Simulation summary

PET-MAD-S 1.6 (machine-learned potential) predicts that Ba2MgInSiGe (Cm) has a volume of the conventional unit cell (24 atoms) of 741.7 Å³ and a volume per atom of 30.90 Å³.
r²SCAN predicts that RuCuAl (Fmmm) has a volume of the conventional unit cell (24 atoms) of 320.4 Å³.
HSE12s+SOC predicts that HfZrIr2Sb2 (P-42m) has a unit-cell volume of 254.1 Å³ and a number of formula units Z of 2.
r²SCAN gives CsAlS2 (Ama2) a volume of the conventional unit cell (16 atoms) of 556.2 Å³ and a volume per atom of 34.77 Å³.
MACE-MPA-0 (machine-learned potential) gives CaLaPd (I4mm) a unit cell volume of 180.0 Å³ and a number of atoms in the cell of 6.
MACE-MPA-0 (machine-learned potential) predicts that NaLaRu2O6 (P4/mmm) has a unit cell volume (Z = 1) of 125.0 Å³.
PET-OMAD-S+D3(BJ) (machine-learned potential) predicts that Ba2SrV2O8 (R-3m) has a volume of the conventional unit cell (hexagonal axes) of 572.4 Å³ and a number of atoms in the cell of 39.
PBEsol gives K3H2F (P-3m1) a unit cell volume of 123.8 Å³, a number of atoms in the cell of 6 and a volume per atom of 20.64 Å³.
MS0 gives NaSbSe2 (R-3m) a volume of the conventional unit cell (hexagonal axes) of 308.7 Å³, a number of formula units Z of 3 and a volume per atom of 25.72 Å³.
r2SCAN+U gives Sr2FePtO6 (P4mm) a unit cell volume (20 atoms) of 244.4 Å³ and a volume per atom of 12.22 Å³.
HSE06 gives Sr2Ta2O7 (strontium pyrotantalate) (Cmcm) a cell volume of 616.4 Å³ and a number of formula units Z of 4.
r²SCAN predicts that BaBeSbH (P3m1) has a unit cell volume (Z = 1) of 85.86 Å³.
PBEsol gives ZrTiPt2Pd4 (P4/mmm) a conventional cell volume of 121.4 Å³, a number of formula units Z of 1 and a volume per atom of 15.18 Å³.
PBEsol predicts that TaNbMo2 (Cmm2) has a volume of the unit cell of 130.8 Å³ and a number of atoms in the cell of 8.
PET-OMat-S (machine-learned potential) predicts that Sc6CuAuIn4 (I4/mmm) has a unit cell volume of 512.3 Å³ and a number of formula units Z of 2.
PBE+D3 predicts that orthorhombic europium manganite has a unit cell volume of 222.8 Å³ and a number of atoms in the cell of 20.